Crystal & Symmetry & Case & Functional & Remark & Result \\
\hline
a-GeTeSeS (atomic ratio Ge:Te:Se:S = 18:27:29:26) & - & - & r²SCAN & a learned potential made the glass & static dielectric constant 11.147 \\
monoclinic SrYAuS$_{3}$ & P2$_{1}$/m & - & PET-OMAD-S (machine-learned potential) & - & shear modulus (Hill average) 22.79 GPa; Young's modulus (Hill average) 60.07 GPa; highest zone-centre vibration of the computed cell 284.4 cm⁻¹; Poisson's ratio (Hill average) 0.318; longitudinal speed of sound in a polycrystal 3.862 km/s; transverse speed of sound in a polycrystal 1.996 km/s \\
triclinic Sc$_{9}$Ti$_{2}$Ta$_{2}$C$_{11}$ & P1 & - & r²SCAN & - & density 5.19 g/cm³; cohesive energy 6.76 eV/atom; states at Fermi level 0.029 per eV per atom \\
tetragonal AlInAs$_{2}$(112) [zincblende (110)] with a rhombohedral PtTe(0001) overlayer & - & - & r2SCAN+rVV10 & - & shortest distance across 2.79 Å; interface dipole 0.10 eV \\
anti-K2NiF4-type Ca$_{4}$P$_{2}$O(101) slab & - & half a plane of CaO termination above Ca, from the bulk band edges & r²SCAN & - & surface electron affinity 1.16 eV \\
monoclinic Mg$_{3}$PCl$_{3}$ & Pm & - & PET-OMat-S (machine-learned potential) & without LO-TO splitting & highest zone-center phonon frequency 420 cm-1 \\
H3F2 & P1 & at 6 GPa & LDA & - & lowest optical phonon at the zone centre (negative if imaginary) 78.90 cm⁻¹ \\
interface between a-BeO and GaN & - & - & r2SCAN with hybrid band edges & a learned potential made the glass & hole barrier 2.05 eV \\